First-principles data

| Crystal | Space group | Method | Result |
|---|---|---|---|
| La6YCd | R32 | r2SCAN meta-GGA | unit cell volume (hexagonal axes, 24 atoms) 827.3 Å³ |
| CaMgRh2N2 | P4/mmm | DFT (PBEsol) | unit cell volume (Z = 1) 84.52 Å³; volume per atom 14.09 Å³ |